Simulation summary

Within DFT (r2SCAN), Mn<sub>2</sub>FeAlC (P4/mmm) is found to have an energy above hull of 38 meV/atom, a cohesive energy of 4.60 eV/atom, a states at Fermi level of 0.32 per eV per atom, an unenhanced Sommerfeld coefficient of 3.80 mJ/(mol K²) and a density of 5.69 g/cm³.

Within DFT (r2SCAN), YAgAl<sub>3</sub> (I-4m2) is found to have an energy above hull of 28 meV/atom, a cohesive energy of 3.93 eV/atom, a states at Fermi level of 0.22 per eV per atom, an unenhanced Sommerfeld coefficient of 2.55 mJ/(mol K²) and a density of 4.71 g/cm³.

Within DFT (r2SCAN), Ba<sub>2</sub>Pd<sub>4</sub>AuIn<sub>3</sub> (P-4m2) is found to have an energy above hull of 84 meV/atom, a cohesive energy of 3.75 eV/atom, a states at Fermi level of 0.47 per eV per atom, an unenhanced Sommerfeld coefficient of 11.1 mJ/(mol K²), a density of 8.50 g/cm³ and a formation energy with spin-orbit coupling of -0.634 eV/atom.

Within DFT (r2SCAN), SrPt<sub>2</sub>As<sub>2</sub> (P2<sub>1</sub>/c) is found to have an energy above hull of 65 meV/atom, a cohesive energy of 4.63 eV/atom, a states at Fermi level of 0.56 per eV per atom, an unenhanced Sommerfeld coefficient of 6.55 mJ/(mol K²), a density of 10.41 g/cm³ and a formation energy with spin-orbit coupling of -0.833 eV/atom.